compound, symmetry, theory, remark, total magnetic moment [μB/formula unit]
Na3Ge3AsP2, P3m1, r²SCAN, -, 0.00
tetragonal KBH4, -, r²SCAN, -, 0.00
TlGaSe, P-3m1, r²SCAN, -, 0.00
La2Mn3CoGe4, C222, HSEsol, another spin order may be lower, 13.74
Zr2Co3Al, P4332, r²SCAN, -, 3.31
LiVF3, R-3, revTPSS, -, 0.00
CoPd2F9, C2, r²SCAN+U, -, 2.00
Zr2Se3, R-3c, r²SCAN, -, 0.00
SrCaCd4, P6/mmm, r²SCAN, -, 0.00
FeCo4Ge, C2/m, r²SCAN, -, 8.70
Ni2TeI, P4mm, r²SCAN, the magnetic order is undecided, 0.00
MnSnAs2O8, C2/m, r²SCAN, another spin order may be lower, 5.00
K3AcOs2O9, P-3m1, r²SCAN, -, 0.00
HgTiMoO6, Pbcn, r²SCANh, -, 0.00
Be2VF7, Imma, r²SCAN+U, the magnetic order is undecided, 2.0
NaCu4Cd7, P4/mbm, GGA-PBEsol, -, 0.00
rhombohedral perovskite BiAlO3, -, HSE06+D3, -, 0.00
AgCuCr3O7, Fmmm, r²SCAN, another spin order may be lower, 6.0
Ni7Pt, Fm-3m, r²SCAN, -, 5.62
CoZnSnO4, Imma, PBE+U, -, 0.00
Mn3FeCoGe3, P6322, rMS-RPBEl, another spin order may be lower, 12.00
Mn4FePt5, P4/m, r²SCAN, -, 0.00
Sr2AgO3, Immm, r²SCAN, -, 0.00
CaY3, P-6m2, r²SCAN+rVV10, the magnetic order is undecided, 0.2
Ta5Au4C3, P-3m1, r²SCAN, -, 0.00
LiYC6Te2, P21/m, r²SCAN+rVV10, -, 0.00
Sc3MgIn, Cmcm, r²SCAN+rVV10, the magnetic order is undecided, 0.8
Na2YOsO6, P21/c, r²SCAN, -, 0.00
MoRe3Al2B4, Amm2, r²SCAN, -, 0.00
CrBe4Al, P63mc, GGA-PBEsol, -, 0.00
Fr2RbCeCl6, Fm-3m, r²SCAN+U, -, 1.0
Ti6Mn5Fe, Immm, r²SCAN, -, 4.89